* BaMg2Ga2N4 [Cm]: r²SCAN highest infrared-active longitudinal optical mode frequency 696 1/cm
* VMnSb₂O₈ [Cmmm]: r2SCAN+U and HSE06 highest infrared-active longitudinal optical mode frequency 802 1/cm
* GaNi₂SbO₆ [R3]: r2SCAN+U and HSE06 highest infrared-active longitudinal optical mode frequency 718 1/cm
* NdTm3S6 [P21/m]: r²SCAN highest infrared-active longitudinal optical mode frequency 355 1/cm
* NdGeBO5 [P21/c]: r²SCAN highest infrared-active longitudinal optical mode frequency 1208 1/cm
* Ru₂CoSr₆O₁₂ [C2/m]: r2SCAN+U and PBEsol+U highest infrared-active longitudinal optical mode frequency 778 1/cm